First-principles data

compound & symmetry & case & theory & result \\
\hline
tetragonal ZnCoON & P4/nmm & - & r2SCAN meta-GGA & vibrational Helmholtz free energy at 50 K 61 meV per atom; vibrational Helmholtz free energy at 100 K 60 meV per atom; vibrational Helmholtz free energy at 200 K 50 meV per atom; vibrational Helmholtz free energy at 298 K 32 meV per atom; vibrational Helmholtz free energy at 600 K -59 meV per atom; vibrational Helmholtz free energy at 1000 K -235 meV per atom \\
Ti$_2$InN MAX phase(10$\bar{1}$0) surface & - & 7.9 Å thin film & r2SCAN+SOC & near-Fermi-level density of states (DOS, window half-width ≈ 0.2 eV) 0.851 states/eV per atom \\